ordered W0.25Mo0.75Se2 (P-6m2) / DFT-HSE06 / calculated band-gap energy 1.38 eV
PTeCl9 (Ima2) / r2SCAN+rVV10 / me* along c 2.4 m_e / me*[100] 5.0 m_e / b-axis electron effective mass 11 m_e
yttrium metaphosphate (Cc) / DFT-r2SCAN / yttrium electric field gradient (Vzz) -3.32 ×10²¹ V/m² / yttrium electric field gradient (EFG) asymmetry parameter 0.47
SrAg2S2 (I4/mmm) / SevenNet-0 (machine-learned potential) / Voigt–Reuss–Hill shear modulus 9.67 GPa / polycrystalline Young's modulus (Hill) 27.44 GPa / elastic stiffness constant C11 96.81 GPa / elastic stiffness constant C12 41.57 GPa / elastic stiffness constant C13 36.04 GPa / elastic stiffness constant C33 89.93 GPa
Pd5Si2 (C2/c) / MACE-MPA-0 (machine-learned potential) / atomic volume 15.0 Å³ per atom
cerium zirconate (Fd-3m) / r2SCAN+U / splitting between the top valence band and the next same-spin band 0.00 eV / energy separation between the spin-up and spin-down valence-band maxima 2.61 eV
K3MoO5 (I4/m) / DFT-r2SCAN / high-frequency dielectric constant ε∞ (r2SCAN) 2.49
In6Ga7 (R-3m) / DFT-r2SCAN / worst-axis resistivity scaling figure of merit ρ0 × λ 9.43 ×10⁻¹⁶ Ω m²
K2SrNiF6 (Pmmn) / r2SCAN+U / distance to the convex hull 78 meV atom⁻¹ / calculated density 3.42 g/cm3
HfTiPd2Cu2In2 (P-4m2) / DFT-r2SCAN / avg. Im ε_inter for λ from 800 to 2500 nm 29
bixbyite indium oxide (Ia-3), C substitutional on O next to a Ga substitutional on In / DFT-r2SCAN (remark: C_O–Ga_In(+6) may not be converged; C_O(+6) may not be converged) / Eb for C_O^{••••••} + Ga_In^{×} → (C_O–Ga_In)^{••••••} (energy cost of separating the pair) 1.67 eV
Zr4In3Al (P4/mmm) / DFT-r2SCAN / second-order elastic constant C11 175 GPa / second-order elastic constant C12 60.3 GPa / second-order elastic constant C13 76.1 GPa / second-order elastic constant C33 150 GPa / second-order elastic constant C44 84.3 GPa / second-order elastic constant C66 32.5 GPa
MgF2(101) grown on GeS(100) / r2SCAN+rVV10 with HSE06 band edges / valence-band edge of the film above that of the substrate -5.55 eV / conduction-band edge of the film above that of the substrate 2.39 eV
Pt7Pd (Fm-3m), Au substitutional on Pt (next to 12 Pt), 1 of 28 replaced / r2SCAN+SOC / density of states N(E) averaged over approximately EF ± 0.4 eV 1.364 states/eV per atom
Ti2Ir5Ga (P4/mmm), (201)-oriented surface / DFT-r2SCAN / surface energy σ 2.31 J/m²
Ru7B3 (P63mc) / phonons alone in PBEsol, at 300 K / electron λ_mfp(300 K) 1.3 nm
Si2B7P7 (R3m) / DFT-r2SCAN / clamped-ion dielectric permittivity ε(∞) 9.57 / lowest Γ-point optical vibrational wavenumber 187 1/cm / highest Γ-point phonon frequency including LO–TO splitting 798 1/cm / mean wavenumber of the polar vibrational modes 379 1/cm
Y2TiNi4Ge3 (P-4m2) / DFT-r2SCAN / atomic volume 16.0 Å³ per atom
LT-Li6PS5I / DFT-r2SCAN (remark: without LO-TO splitting) / maximum zone-center phonon frequency (no LO-TO splitting) 578 1/cm
ordered Cd0.2Zn0.8Se (I-4m2), Li substitutional on Zn, reduced coordinates (0, 0, 0.39), position 4e / DFT-HSE06 / (1-/0) acceptor level above the valence band 0.08 eV / (1-/0) acceptor level below the conduction band 2.03 eV
cobalt(II) iodate (P21) / DFT-r2SCAN / mean atomic spin moment of cobalt including its induced spin density 3 μB
Cu3AsS4 (Pmn21), (110) surface / HSE06, as a correction to r2SCAN+rVV10 (remark: about 0.4 eV more on a face of like energy) / surface ionization potential from the HSE06 hybrid functional 5.39 eV / depth of the HSE06 conduction band edge below the vacuum level at the most stable surface 4.42 eV
TiFeRh4Zn2 (P4/mmm) / DFT-r2SCAN / G-modulus 94.9 GPa / tensile modulus 248 GPa / Poisson's ratio 0.30 / calculated density 9.91 g/cm3 / modulus of hydrostatic compression 211 GPa / Ranganathan–Ostoja-Starzewski anisotropy index 0.23
Sr8MgAu2 (C2/m) / DFT-r2SCAN (remark: elastically unstable) / second-order elastic constant C46 0.8 GPa
CaNb2F12 (C2) / r2SCAN+rVV10 / hole effective mass along b 27 m_e
RbTlTe (R3m) / PBE0 / calculated band-gap energy 2.56 eV
anti-Th3P4-type Nd4Bi3 / r2SCAN+rVV10 / net magnetisation without the 4f contribution 2.42 μB per formula unit / magnetization excluding 4f moments 0.13 T / P(EF) in % without 4f magnetic moments -18
Sc3NiIr2Sn3 (P-62m) / DFT-r2SCAN / imaginary dielectric function ε2 (interband only) at 3 eV 20 / imaginary dielectric function ε2 (interband only) at 5 eV 11
SbClF8 (P-1) / r2SCAN + SOC / valence-band spin splitting 0.00 meV / α (VB spin splitting) 0.00 eV Å / SOC-induced conduction-band spin splitting 0.00 meV / conduction band spin splitting parameter αc 0.00 eV Å
Hf4NiGa (P4/mcc), (112)-oriented surface / DFT-r2SCAN / surface energy σ 2.02 J/m²
fluorite-type AuIn2, (111)-oriented surface / r2SCAN+rVV10 / surface energy σ 0.85 J/m²
FrMnTe2 (C2/c) / r2SCAN+rVV10 / atomic volume 38.8 Å³ per atom